Calculated properties

We ran r2SCAN on cubic Fe7Co (space group Im-3m, no. 229) and found that its volume of the unit cell (Z = 2) is 184.6 Å³. We ran SCAN on hexagonal NbAl2 (space group P6/mmm, no. 191) and found that its volume of the unit cell (Z = 1) is 48.35 Å³ and its volume per atom is 16.12 Å³. We ran M06-SX on tetragonal BeAg2Cl4 (space group I-42m, no. 121) (remark: doubtful: it relaxed to a cell whose proportions differ from the given one's by over 8%) and found that its volume of the unit cell (14 atoms) is 349.6 Å³. When triclinic La4I9Br3 (space group P1, no. 1) is calculated with r2SCAN+rVV10, the volume of the unit cell (16 atoms) is 596.3 Å³. When BeSiN2 (space group P41212) is calculated with HSE06, the volume of the unit cell is 137.6 Å³ and the number of atoms in the cell is 16. We ran r2SCAN+U on Ni4OF6 (space group P4/mbm) and found that its volume of the unit cell (22 atoms) is 288.9 Å³. When MgCdSi2As4 (space group I-4) is calculated with PBEsol, the volume of the unit cell is 376.9 Å³ and the number of formula units Z is 2. When VNi4Al (space group C2/m) is calculated with HSE06, the volume of the unit cell is 133.8 Å³, the number of atoms in the cell is 12 and the volume per atom is 11.15 Å³. When tetragonal Mg5Ag2Sb4 (space group I-4, no. 82) is calculated with r2SCAN, the volume of the unit cell (22 atoms) is 587.0 Å³. When CaNiCN (space group P4/nmm) is calculated with PBEsol, the volume of the unit cell is 86.26 Å³ and the number of formula units Z is 2. When Ba2SnO4 (space group Pnma) is calculated with r2SCAN, the volume of the unit cell (Z = 4) is 531.4 Å³ and the volume per atom is 18.98 Å³. We ran AM05 on Sn2Pb2S3Se (space group Cm) and found that its volume of the unit cell (16 atoms) is 406.8 Å³.